DFT results

- LaPS [Pnma]: r²SCAN with spin–orbit coupling (remark: The undoped crystal's own electrons and holes change the coefficient by 10 μV/K or more up to 10¹⁹ per cm³ at 600 K and up to 10²⁰ at 900 K, and the second set's often at heavier doping and lower temperature too. Those values, of which some even have their sign reversed, hang on the gap, and on giving electrons and holes the same relaxation time. r2SCAN usually makes a gap too narrow. HSE06 gives these bands a gap of 0.73 eV) undoped Seebeck coefficient with scattering by density of states (300 K) -810 μV/K, undoped Seebeck coefficient with scattering by density of states (600 K) -416 μV/K, undoped Seebeck coefficient with scattering by density of states (900 K) -285 μV/K
- monoclinic AlGaO3 [C2/m]: DFT (r2SCAN) volume 10 Å³/atom
- Ti3AgCu4 [Pmm2]: r²SCAN+rVV10 density of states within about 0.4 eV of the Fermi level 0.739 states/eV per atom
- NaSmS2 [R-3m], at 600 K: DFT (r2SCAN) lattice thermal conductivity 1.7 W/(m K), isotopically pure lattice thermal conductivity 1.7 W/(m K), lattice thermal conductivity in 100 nm grains 1.4 W/(m K), lattice thermal diffusivity 1.0 mm²/s, isochoric heat capacity 1.72 MJ/(m³ K), heat capacity weighted anharmonic linewidth percent of frequency 6.1
- CuGaTeSe [Cc], Mg on Cu's site, in the growth that favours it most: r²SCAN+rVV10 with HSE06 band edges formation energy with Fermi level in mid gap 0.87 eV
- Au2RhSn4 [C2/m]: DFT (r2SCAN) electrons per atom (filled shells, Sn 5p) 2.5, band centre from the Fermi level (filled shells, Sn 5p) -3.17 eV
- In2Ir3La5 [I213]: DFT (r2SCAN) volume 27 Å³/atom
- Be3Hg2Se3Te2 [Cm]: DFT-PBEsol lowest optical phonon at the zone centre (negative if imaginary) 10.09 cm⁻¹